formula	symmetry	theory	result
rock salt LaSe	Fm-3m, cubic	PET-OMat-S (machine-learned potential)	conventional cell volume (8 atoms) 227.4 Å³
Zr3Ti2Si3B	P63/mcm	DFT (r2SCAN)	unit cell volume (18 atoms) 289.4 Å³
tetragonal radium lanthanum bismuth oxide Ra2LaBiO6	I4/m, tetragonal	hybrid DFT (HSE06)	volume of the conventional unit cell 347.8 Å³; number of atoms in the cell 20; volume per atom 17.39 Å³
monoclinic K2ZnGeTe4	C2, monoclinic	DFT (r2SCAN)	cell volume (16 atoms) 579.8 Å³; volume per atom 36.24 Å³
tetragonal InSb2Te	P4/mmm, tetragonal	r2SCAN+rVV10	cell volume V 116.8 Å³; number of atoms in the cell 4; volume per atom 29.19 Å³
monoclinic zinc manganese plutonium oxide Zn2MnPuO6	C2/c, monoclinic	r2SCAN+U	unit-cell volume 496.8 Å³; number of formula units Z 4; volume per atom 12.42 Å³
Ba2YCu3O8	P4/mmm	DFT (PBEsol)	unit cell volume (14 atoms) 169.5 Å³; volume per atom 12.11 Å³
Cs2LiRhF6	P-3m1	PET-MAD-S 1.6 (machine-learned potential)	cell volume (10 atoms) 171.8 Å³; volume per atom 17.18 Å³
CdO	Fm-3m	BLYP	unit cell volume 114.0 Å³; number of formula units Z 4
trigonal intermetallic Y3Zn2Ga	P-3m1, trigonal	DFT (r2SCAN)	conventional cell volume 136.2 Å³; number of formula units Z 1
Rb2MgFeH6	P-3m1	MACE-MPA-0+D3(BJ) (machine-learned potential)	unit-cell volume (Z = 1) 139.4 Å³
hexagonal intermetallic TbPdSn	P-62m, hexagonal	DFT (r2SCAN)	volume of the conventional unit cell 195.6 Å³; number of atoms in the cell 9
monoclinic HfSnP2I2	Pm, monoclinic	rev-vdW-DF2	cell volume V (Z = 1) 179.4 Å³; volume per atom 29.89 Å³
rhombohedral LuBi(BO3)2	R-3, rhombohedral	r2SCAN+rVV10	cell volume (hexagonal axes, 30 atoms) 359.7 Å³; volume per atom 11.99 Å³
cubic magnesium antimonide Mg3Sb2	Pn-3m, cubic	DFT (PBEsol)	unit-cell volume (10 atoms) 288.8 Å³
rhombohedral cesium chromium selenide CsCrSe2	R3m, rhombohedral	PET-OMat-S (machine-learned potential)	unit cell volume (hexagonal axes, Z = 3) 322.1 Å³; volume per atom 26.84 Å³
monoclinic W2MoGeSi5	Cm, monoclinic	DFT (PBE)	unit cell volume 250.8 Å³; number of formula units Z 2
ilmenite-type ZnSiO3	-	DFT-LDA	volume of the unit cell (hexagonal axes, 30 atoms) 262.9 Å³
tetragonal hafnium tungsten nitride Hf2WN3	I4/mmm, tetragonal	DFT (PBEsol)	volume of the conventional unit cell (Z = 2) 131.3 Å³
orthorhombic SiHClF2	Cmc21, orthorhombic	optB86b-vdW	volume of the conventional unit cell (Z = 4) 368.6 Å³
monoclinic lutetium indium oxide Lu7InO12	Pm, monoclinic	DFT (r2SCAN)	conventional cell volume (Z = 1) 239.5 Å³
tetragonal K2OsO2Br4	I4/mmm, tetragonal	MACE-MPA-0+D3(BJ) (machine-learned potential)	volume of the conventional unit cell (Z = 2) 503.3 Å³
NbPtCu2Ni2	Imm2	DFT (PBEsol)	unit cell volume 147.9 Å³; number of formula units Z 2
L10 PdPt	-	MACE-MPA-0 (machine-learned potential)	unit cell volume 30.88 Å³; number of atoms in the cell 2
tetragonal barium mercury hydride Ba2HgH6	I4/mmm, tetragonal	DFT (r2SCAN)	volume of the conventional unit cell (Z = 2) 270.5 Å³
MgOsO4	Pnc2	TM	unit-cell volume 128.2 Å³; number of formula units Z 2
orthorhombic ZnSiN2	Pmc21, orthorhombic	DFT (r2SCAN)	cell volume 82.00 Å³; number of formula units Z 2
tetragonal cadmium mercury zinc selenide CdHg2Zn2Se5	I-4m2, tetragonal	Stillinger-Weber (force field)	cell volume 515.6 Å³; number of atoms in the cell 20
cubic intermetallic ZrNbAl4	F-43m, cubic	PET-MAD-S 1.6 (machine-learned potential)	volume of the unit cell (Z = 4) 395.6 Å³
orthorhombic tantalum niobium phosphide TaNbP2	Pmm2, orthorhombic	DFT (PBEsol)	volume of the conventional unit cell (4 atoms) 62.14 Å³; volume per atom 15.53 Å³
hexagonal intermetallic Nb3Zr3VBi2	P-62m, hexagonal	PET-OMat-S (machine-learned potential)	volume of the conventional unit cell 190.6 Å³; number of formula units Z 1
tetragonal intermetallic LiZn2GaAl	I-4m2, tetragonal	DFT (r2SCAN)	unit-cell volume 173.5 Å³; number of atoms in the cell 10